- monoclinic yttrium scandium bromide YScBr3 (space group C2/m, #12): r2SCAN+rVV10 shifted to the HSE06 gap refractive index along the b axis at 589 nm 2.08, index of refraction at 589 nm almost perpendicular to the ab-plane 1.91, refractive index at 589 nm in a direction 7° from the a axis 2.07